First-principles data

At the PET-OMAD-S (machine-learned potential) level, intermetallic AlCu [P-6m2, no. 187] shows a unit cell volume of 26.43 Å³ and a number of formula units Z of 1.

According to r²SCAN, Ru2Co3Ag [P4/mmm] has a unit cell volume of 78.37 Å³ and a number of atoms in the cell of 6.

At the SevenNet-0 (machine-learned potential) level, Ba3HfF10 [Pmmm] shows a unit cell volume (14 atoms) of 223.6 Å³ and a volume per atom of 15.97 Å³.

At the PBEsol level, Be2Zn2Se3S [Cm] shows a unit cell volume of 299.0 Å³, a number of atoms in the cell of 16 and a volume per atom of 18.69 Å³.

At the PET-OMat-S (machine-learned potential) level, HfTiNbSn [P4mm] shows a conventional cell volume (Z = 1) of 78.96 Å³ and a volume per atom of 19.74 Å³.

According to SOGGA, zirconium platinum germanide (ZrPtGe) [P6_3mc, no. 186] has a volume of the conventional unit cell of 103.9 Å³ and a number of formula units Z of 2.

At the PBEsol level, intermetallic Al2Cu [I4_1/amd, no. 141] shows a unit-cell volume of 177.3 Å³ and a number of formula units Z of 4.

According to optB86b-vdW, CeCoIn5 [P4/mmm] has a conventional cell volume (Z = 1) of 158.1 Å³.

At the r²SCAN level, strontium iridium germanide (SrIr2Ge2) [I4/mmm, no. 139] shows a unit cell volume (10 atoms) of 190.6 Å³ and a volume per atom of 19.06 Å³.

According to r²SCAN, silver rhodium copper silicide (AgRhCuSi) [F-43m, no. 216] has a volume of the conventional unit cell of 215.9 Å³ and a number of atoms in the cell of 16.

According to PBEsol, cesium tetrahydridoborate [F-43m, no. 216] has a unit cell volume of 375.0 Å³, a number of formula units Z of 4 and a volume per atom of 15.63 Å³.

At the PET-OMat-S (machine-learned potential) level, potassium rubidium hydride (KRbH2) [P4/mmm, no. 123] shows a volume of the conventional unit cell of 87.49 Å³, a number of formula units Z of 1 and a volume per atom of 21.87 Å³.